DFT results

## La2BeO4 [P-6m2]
r2SCAN+rVV10 results
unit-cell volume: 104.9 Å³
number of atoms in the cell: 7

## B20 CoGe
LDA results
cell volume: 92.64 Å³
number of formula units Z: 4
volume per atom: 11.58 Å³